| compound | symmetry | system | theory | out-of-plane strain ε⊥ for the (001) orientation [%] |
|---|---|---|---|---|
| Zr5NiZn4 | P4/mmm, #123 | ε_biax = -0.8% in the (001) plane | DFT-r2SCAN | 1.233 |